Simulation summary

rhombohedral Ni3Be2Si2(01-18) slab (R-3m), NSP calculation
functional: DFT (r2SCAN)
work function Φ: 5.1 eV